DFT results

## TlNdSe2 (thallium neodymium selenide) [R-3m, No. 166]
r2SCAN+rVV10 results
conventional cell volume (hexagonal axes): 364.4 Å³
number of atoms in the cell: 12